{"compound": "CsAgCl2", "space_group": "Cmcm, #63", "system": "F on the Cl site, Wyckoff site 4c, atomic coordinates 0, 0.72, 0.25", "method": "r2SCAN+rVV10 with HSE06 band edges", "zero phonon line (hole capture at charge -2) [eV]": 2.82, "relaxation energy (hole capture at charge -2) [eV]": 1.40, "mean phonon energy (hole capture at charge -2) [meV]": 11, "lower bound on the Huang Rhys factor (hole capture at charge -2)": 129.4, "classical barrier to nonradiative capture (hole capture at charge -2) [eV]": 0.36, "emission peak if radiative (hole capture at charge -2) [eV]": 1.42}
{"compound": "Na2Ba2UO2S4", "space_group": "P-1, #2", "system": "Ho on the Na site", "method": "r2SCAN with HSE06 band edges", "remark": "further charges may be stable", "zero phonon line (electron capture at charge +2) [eV]": 1.47, "relaxation energy (electron capture at charge +2) [eV]": 0.42, "emission peak if radiative (electron capture at charge +2) [eV]": 1.05}
{"compound": "AgCu2PS4", "space_group": "I-42m", "system": "interstitial Ag", "method": "r2SCAN with HSE06 band edges", "remark": "further charges may be stable", "zero phonon line (hole capture at charge -1) [eV]": 1.79, "relaxation energy (hole capture at charge -1) [eV]": 0.28, "mean phonon energy (hole capture at charge -1) [meV]": 22, "classical barrier to nonradiative capture (hole capture at charge -1) [eV]": 2.06, "emission peak if radiative (hole capture at charge -1) [eV]": 1.51, "emission width at 300 K (hole capture at charge -1) [eV]": 0.29}
{"compound": "orthorhombic yttrium tungstate", "space_group": "Pbcn, #60", "system": "O vacancy, Wyckoff position 8d at (0.24, 0.18, 0.48)", "method": "r2SCAN with HSE06 band edges", "zero phonon line (hole capture at charge 0) [eV]": 3.46, "relaxation energy (hole capture at charge 0) [eV]": 1.36, "emission peak if radiative (hole capture at charge 0) [eV]": 2.10, "emission width at 300 K (hole capture at charge 0) [eV]": 0.69}
{"compound": "Ca2PdO4", "space_group": "Pbam, #55", "system": "Ca vacancy", "method": "r2SCAN with HSE06 band edges", "zero phonon line (electron capture at charge -1) [eV]": 1.47, "relaxation energy (electron capture at charge -1) [eV]": 0.47, "mean phonon energy (electron capture at charge -1) [meV]": 63, "lower bound on the Huang Rhys factor (electron capture at charge -1)": 7.4, "classical barrier to nonradiative capture (electron capture at charge -1) [eV]": 0.54, "emission peak if radiative (electron capture at charge -1) [eV]": 1.00}
{"compound": "m-zirconia", "system": "Na interstitial defect", "method": "r2SCAN with HSE06 band edges", "remark": "further charges may be stable", "zero phonon line (hole capture at charge 0) [eV]": 4.69, "relaxation energy (hole capture at charge 0) [eV]": 0.78, "mean phonon energy (hole capture at charge 0) [meV]": 68, "lower bound on the Huang Rhys factor (hole capture at charge 0)": 11.4, "classical barrier to nonradiative capture (hole capture at charge 0) [eV]": 4.94, "emission peak if radiative (hole capture at charge 0) [eV]": 3.92}
{"compound": "GeAsSe", "space_group": "Pnna", "system": "Ge vacancy, site 4c at 0.25 0 0.23", "method": "HSE06 hybrid DFT", "remark": "further charges may be stable", "zero phonon line (electron capture at charge 0) [eV]": 1.30, "relaxation energy (electron capture at charge 0) [eV]": 1.07}
{"compound": "SrBe2N2", "space_group": "I4/mcm", "system": "N vacancy", "method": "r2SCAN with HSE06 band edges", "remark": "further charges may be stable", "zero phonon line (electron capture at charge +2) [eV]": 1.93, "relaxation energy (electron capture at charge +2) [eV]": 0.75, "mean phonon energy (electron capture at charge +2) [meV]": 81, "lower bound on the Huang Rhys factor (electron capture at charge +2)": 9.3, "classical barrier to nonradiative capture (electron capture at charge +2) [eV]": 0.47, "emission peak if radiative (electron capture at charge +2) [eV]": 1.18}
{"compound": "Si2(CN2)N2", "space_group": "Aea2, #41", "system": "Ga on the C site", "method": "r2SCAN with HSE06 band edges", "remark": "further charges may be stable", "zero phonon line (electron capture at charge 0) [eV]": 3.62, "relaxation energy (electron capture at charge 0) [eV]": 0.74, "mean phonon energy (electron capture at charge 0) [meV]": 82, "lower bound on the Huang Rhys factor (electron capture at charge 0)": 9.1, "classical barrier to nonradiative capture (electron capture at charge 0) [eV]": 2.78, "emission peak if radiative (electron capture at charge 0) [eV]": 2.88}
{"compound": "scheelite-type calcium tungstate", "system": "native O interstitial", "method": "r2SCAN with HSE06 band edges", "remark": "further charges may be stable", "zero phonon line (electron capture at charge -1) [eV]": 2.48, "relaxation energy (electron capture at charge -1) [eV]": 1.49, "mean phonon energy (electron capture at charge -1) [meV]": 59, "lower bound on the Huang Rhys factor (electron capture at charge -1)": 25.5, "classical barrier to nonradiative capture (electron capture at charge -1) [eV]": 0.16, "emission peak if radiative (electron capture at charge -1) [eV]": 0.99}
{"compound": "Hf3ZrO8", "space_group": "P1, #1", "system": "Al on the Zr site", "method": "r2SCAN with HSE06 band edges", "remark": "further charges may be stable", "zero phonon line (electron capture at charge 0) [eV]": 4.72, "relaxation energy (electron capture at charge 0) [eV]": 1.34, "mean phonon energy (electron capture at charge 0) [meV]": 53, "lower bound on the Huang Rhys factor (electron capture at charge 0)": 25.2, "classical barrier to nonradiative capture (electron capture at charge 0) [eV]": 2.13, "emission peak if radiative (electron capture at charge 0) [eV]": 3.38}
{"compound": "Cu2CdGeTeSe3", "space_group": "Cm, #8", "system": "Sb on the Ge site", "method": "r2SCAN+rVV10 with HSE06 band edges", "zero phonon line (hole capture at charge 0) [eV]": 0.58, "relaxation energy (hole capture at charge 0) [eV]": 0.17, "mean phonon energy (hole capture at charge 0) [meV]": 17, "lower bound on the Huang Rhys factor (hole capture at charge 0)": 10.0, "classical barrier to nonradiative capture (hole capture at charge 0) [eV]": 0.23, "emission peak if radiative (hole capture at charge 0) [eV]": 0.40}